K2Mg2SbAs (P4mm) by r2SCAN+rVV10 => basal-plane hole effective mass 0.44 m₀, hole effective mass along the c axis 31 m₀
CmPoCl (Pnma) by HSE06 => theoretical bandgap energy 1.50 eV
VWCr (I4mm) by r2SCAN => EFG tensor eigenvalue V_zz for V 0.10 ×10²¹ V/m², asymmetry parameter η of the V EFG tensor 0.00, V quadrupolar coupling constant C_Q (absolute value) 0.126 MHz, max. NQR freq. (V) 0.027 MHz, EFG tensor eigenvalue V_zz for W 1.20 ×10²¹ V/m², asymmetry parameter η of the W EFG tensor 0.00
MgNiAgIn (F-43m) by r2SCAN => shear modulus 33.7 GPa, Young's modulus E 90.8 GPa, transverse contraction ratio 0.35, ρ 7.69 g cm⁻³, bulk modulus B 99.4 GPa, universal anisotropy factor A_U 3.3